Computed values

crystal & space group & theory & result \\
\hline
magnesium nickel carbide Mg$_{2}$Ni$_{6}$C & No. 123 & r2SCAN & principal EFG component V$_{zz}$ at the Mg site 0.05 ×10²¹ V/m²; EFG asymmetry parameter η at the Mg site 0.00; magnitude of e²qQ/h at the Mg site 0.247 MHz; Mg NQR frequency ν$_{NQR}$ (highest line) 0.074 MHz; principal EFG component V$_{zz}$ at the C site 0.19 ×10²¹ V/m²; EFG asymmetry parameter η at the C site 0.00 \\
ZnPtTeO$_{6}$ & No. 102 & r2SCAN & principal EFG component V$_{zz}$ at the Zn site 1.46 ×10²¹ V/m²; EFG asymmetry parameter η at the Zn site 0.44; magnitude of e²qQ/h at the Zn site 4.30 MHz; Zn NQR frequency ν$_{NQR}$ (highest line) 1.25 MHz; principal EFG component V$_{zz}$ at the Te site -2.21 ×10²¹ V/m²; EFG asymmetry parameter η at the Te site 0.29 \\
K3TlCl4 & I4/mmm & r2SCAN+rVV10 & principal EFG component V$_{zz}$ at the Tl site 2.95 ×10²¹ V/m²; EFG asymmetry parameter η at the Tl site 0.00 \\
Ca$_{8}$Pt$_{2}$Cu intermetallic & No. 8 & r2SCAN & principal EFG component V$_{zz}$ at the Cu site 1.81 ×10²¹ V/m²; EFG asymmetry parameter η at the Cu site 0.88; magnitude of e²qQ/h at the Cu site 9.64 MHz; Cu NQR frequency ν$_{NQR}$ (highest line) 5.41 MHz \\